DFT results

orthorhombic LuIr$_{3}$Sn$_{2}$ (Imma) was studied in r2SCAN, where its ρ equals 13.94 g/cm^3, its cohesive energy equals 5.69 eV/atom and its density of states at the Fermi level equals 0.187 per eV per atom.